Computed values

According to GGA-PBEsol, NaLaReH₇ [P4̄2₁m] has a magnetic moment of 0.00 μB per atom.

According to r²SCAN, CaGeF₆ [Pna2₁] has a magnetic moment of 0.00 μB per atom.

At the r2SCAN+rVV10 level, SrSnF₄ [P4/nmm] shows a magnetic moment of 0.00 μB per atom.

At the r²SCAN level, SrPtPb [Pnma] shows a magnetic moment of 0.00 μB per atom.

According to r²SCAN, tetragonal LaOCl [P4/nmm] has a magnetic moment of 0.00 μB per atom.

At the r²SCAN level, NbPt₂ [Immm] shows a magnetic moment of 0.00 μB per atom.

According to r²SCAN, MoPN [P6₃mc] has a magnetic moment of 0.00 μB per atom.

At the r²SCAN level, Pt₄Si [P4/nmm] shows a magnetic moment of 0.00 μB per atom.

At the r²SCAN level, TaSeBr [C2/m] shows a magnetic moment of 0.00 μB per atom.

At the r²SCAN level, Na₆UMg₂P [Pmmn] (remark: the magnetic order is undecided) shows a magnetic moment of 0.30 μB per atom.

At the r²SCAN level, O3-type NaCrS₂ shows a magnetic moment of 0.75 μB per atom.

At the r2SCAN+rVV10 level, ThAlCN [Cmcm] shows a magnetic moment of 0.00 μB per atom.

At the r2SCAN+rVV10 level, MnNiGeSb [P3m1] shows a magnetic moment of 0.00 μB per atom.

According to GGA-PBE, LaSnP2 [P4/nmm] has a magnetic moment of 0.00 μB per atom.

At the r²SCAN level, Sr₂LaGaO₅ [Fmmm] shows a magnetic moment of 0.00 μB per atom.

At the r²SCAN level, Li2MnInO4 [P4/mmm] shows a magnetic moment of 0.00 μB per atom.

At the r2SCAN+U level, Co₂O(SO₄) [I4₁/amd] shows a magnetic moment of 0.00 μB per atom.

According to r²SCAN, MgPdAg [P3̄m1] has a magnetic moment of 0.00 μB per atom.

At the r²SCAN level, wolframite-type GaTaO₄ shows a magnetic moment of 0.00 μB per atom.

At the GGA-PBE level, CdPd₃O₄ [Pm3̄n] shows a magnetic moment of 0.00 μB per atom.

According to r²SCAN, CaB2C2 [P4/mbm] has a magnetic moment of 0.00 μB per atom.

At the GGA-PBE level, RbLuS₂ [R3̄m] shows a magnetic moment of 0.00 μB per atom.

At the r²SCAN level, HfFe₆Ga₆ [Immm] shows a magnetic moment of 1.11 μB per atom.

At the r²SCAN level, LiCuPtO₂ [Cmcm] shows a magnetic moment of 0.00 μB per atom.

According to rev-vdW-DF2, Rb₂GeS₃ [C2/m] has a magnetic moment of 0.00 μB per atom.

According to r²SCAN, SrAuAs [P6₃/mmc] has a magnetic moment of 0.00 μB per atom.

At the r²SCAN level, Na₃BaSrN [P2₁/m] shows a magnetic moment of 0.00 μB per atom.

At the r²SCAN level, BaInSbO [Pmn2₁] shows a magnetic moment of 0.00 μB per atom.

According to r2SCAN+rVV10, Pb₂SbTe₂ [R3̄m] has a magnetic moment of 0.00 μB per atom.

At the GGA-PBE level, NaLaGe₂ [Cmcm] shows a magnetic moment of 0.00 μB per atom.

At the r²SCAN level, Sc2Mo3GaSi3 [P-1] shows a magnetic moment of 0.00 μB per atom.

According to GGA-PBE, Ba₃UO₆ [R3̄] has a magnetic moment of 0.00 μB per atom.